Simulation summary

Calculations on MgGa2Se4 (I-4) with PBE yield a unit-cell volume (Z = 2) of 370.2 Å³.
With r2SCAN+U, we obtain for MgMn4O8 (Imm2, no. 44) a unit-cell volume (Z = 2) of 287.6 Å³.
Calculations on Li2AgAuHfS4 (I222, no. 23) with r2SCAN yield a unit-cell volume of 395.4 Å³ and a number of atoms in the cell of 18.
With r2SCAN, we obtain for Ba6Nb3Mo4O21 (R-3, no. 148) a unit-cell volume (hexagonal axes) of 2789 Å³, a number of formula units Z of 6 and a volume per atom of 13.67 Å³.
With r2SCAN, we obtain for Ti2Pt3 (Cmcm, no. 63) a unit-cell volume of 311.8 Å³ and a number of atoms in the cell of 20.
With PBEsol, we obtain for Ta3Nb9Cr4 (Pm-3m, no. 221) a unit-cell volume of 254.8 Å³, a number of formula units Z of 1 and a volume per atom of 15.92 Å³.
With HISS, we obtain for Ag2CdSnS2Se2 (C2) a unit-cell volume of 417.5 Å³ and a number of atoms in the cell of 16.
With rVV10, we obtain for Pd3Sb2S8 (P-3m1) a unit-cell volume of 336.1 Å³ and a number of atoms in the cell of 13.
With r2SCAN, we obtain for Li2AgP (P63/mmc, no. 194) a unit-cell volume of 124.5 Å³, a number of atoms in the cell of 8 and a volume per atom of 15.56 Å³.
With HSE06, we obtain for Ga8BiAs7 (F-43m, no. 216) a unit-cell volume of 1534 Å³ and a number of atoms in the cell of 64.
Calculations on CoBr2 (Pnnm) with r2SCAN+U+rVV10 yield a unit-cell volume of 143.4 Å³ and a number of formula units Z of 2.
Calculations on Sc4Al3N7 (R3m, no. 160) with HSE12s yield a unit-cell volume (hexagonal axes) of 415.7 Å³, a number of formula units Z of 3 and a volume per atom of 9.896 Å³.